When W2Si3 (C2/m) is calculated with PET-OMAD-S (machine-learned potential), the conventional cell volume (Z = 4) is 301.0 Å³ and the volume per atom is 15.05 Å³.

When ZrNiRuZn (Pmmm) is calculated with r2SCAN, the conventional cell volume is 57.92 Å³ and the number of atoms in the cell is 4.

When Zr8AgAl2Pb4N4 (Pm, #6) is calculated with r2SCAN, the conventional cell volume (19 atoms) is 366.7 Å³ and the volume per atom is 19.30 Å³.

We ran TM on CaAuP (P63/mmc, #194) and found that its conventional cell volume is 121.6 Å³ and its number of atoms in the cell is 6.

When CoAl (R-3m, #166) is calculated with PET-OMat-S (machine-learned potential), the conventional cell volume (hexagonal axes, Z = 3) is 74.17 Å³.

We ran HSE06+D3 on CuZnSeCl (Pmmn, #59) and found that its conventional cell volume (Z = 2) is 162.1 Å³.

We ran r2SCAN on Ti2AuN (P63/mmc) and found that its conventional cell volume is 106.7 Å³ and its number of atoms in the cell is 8.

When NbAl5 (R32, #155) is calculated with LDA, the conventional cell volume (hexagonal axes, Z = 3) is 283.6 Å³.

We ran r2SCAN on ZnMnS2 (I-42d) and found that its conventional cell volume (Z = 4) is 327.2 Å³.

We ran r2SCAN on Pb2CGe (Cm, #8) and found that its conventional cell volume is 585.5 Å³, its number of formula units Z is 6 and its volume per atom is 24.40 Å³.

When Zr4Fe2Ni2Bi3Sb (C2, #5) is calculated with r2SCAN, the conventional cell volume is 472.1 Å³ and the number of atoms in the cell is 24.

When SnSi (Pmma, #51) is calculated with PET-OMAD-S (machine-learned potential), the conventional cell volume is 106.6 Å³ and the number of formula units Z is 2.

We ran GAM on MgTi2B6 (P6/mmm, #191) and found that its conventional cell volume (9 atoms) is 74.38 Å³ and its volume per atom is 8.264 Å³.

We ran WC on Ti2AlC MAX phase (P63/mmc, #194) and found that its conventional cell volume is 109.5 Å³ and its number of formula units Z is 2.

We ran r2SCAN on NaLaSn2O6 (P4/mmm) and found that its conventional cell volume (10 atoms) is 132.2 Å³.

We ran r2SCAN on CdGaF5 (Immm, #71) and found that its conventional cell volume is 195.3 Å³ and its number of atoms in the cell is 14.